We ran r2SCAN+rVV10 on MgAl$_2$Se$_4$/WS$_2$ bilayer and found that its interlayer binding energy is 14.36 meV/Å^2, its d$_{interlayer}$ is 3.602 Å and its interface dipole barrier is -0.074 eV. We ran r2SCAN+rVV10 on ZnPS$_3$/ZrSSe bilayer and found that its interlayer binding energy is 13.76 meV/Å^2, its d$_{interlayer}$ is 3.498 Å and its interface dipole barrier is -0.089 eV.